[DFT-PBEsol] trigonal In2AlAsSb2 (P3m1): formation energy = -0.13 eV atom⁻¹
[DFT-r2SCAN] orthorhombic CaCdCu4O6 (Pmm2): formation energy = -1.19 eV atom⁻¹
[r2SCAN+rVV10] BaTe2S (P-421m): formation energy = -1.03 eV atom⁻¹
[revTPSS] orthorhombic Nb4Al (Fmmm) (remark: doubtful: it includes the strain energy of another functional's geometry): formation energy = -0.10 eV atom⁻¹
[DFT (LDA)] tetragonal ScNbGe (P4/nmm) (remark: doubtful: it includes the strain energy of another functional's geometry): formation energy = -0.68 eV atom⁻¹
[r2SCAN+rVV10] Fr(NH3)2NH2 (C2221): formation energy = -0.37 eV atom⁻¹
[DFT-r2SCAN] Th3P4-type Nd3Te4: formation energy = -1.68 eV atom⁻¹
[DFT-r2SCAN] PtAu2Sn3 (R-3c): formation energy = -0.27 eV atom⁻¹
[DFT-PBEsol] monoclinic BaSrCa4SeTe5 (Cm), 1 + 1 superlattice: formation energy = -1.72 eV atom⁻¹
[PET-MAD-S 1.6 (machine-learned potential)] orthorhombic Zr3Ru (Immm): formation energy = -0.33 eV atom⁻¹
[r2SCAN+U] orthorhombic NiMnPt2O6 (Cmmm): formation energy = -1.09 eV atom⁻¹
[DFT-r2SCAN] tetragonal MgCu2GeSe4 (I-42m): formation energy = -0.59 eV atom⁻¹
[DFT-r2SCAN] hexagonal Ti6CoSe2 (P-62m): formation energy = -0.72 eV atom⁻¹
[PET-OMat-S (machine-learned potential)] monoclinic CsRbK2Pt2Te4 (C2): formation energy = -0.82 eV atom⁻¹
[PET-OMAD-S (machine-learned potential)] orthorhombic Li2AgP (Cmcm): formation energy = -0.45 eV atom⁻¹
[DFT-r2SCAN] tetragonal Ag4SnF10 (I4/m): formation energy = -1.70 eV atom⁻¹